Simulation summary

Mn2SiO4 (space group Pc, no. 7)
functional: r²SCAN
unit cell volume: 186.8 Å³
number of formula units Z: 2
volume per atom: 13.34 Å³

CaRhPtO6 (space group P312)
functional: SCAN+rVV10
unit cell volume: 113.6 Å³
number of atoms in the cell: 9

Bi3In3Zr10 (space group P-62m, no. 189)
functional: r²SCAN+rVV10
unit cell volume: 369.3 Å³
number of atoms in the cell: 16

Zn2Cu15Ca2 (space group R-3m, no. 166)
functional: r²SCAN
unit cell volume (hexagonal axes): 783.8 Å³
number of formula units Z: 3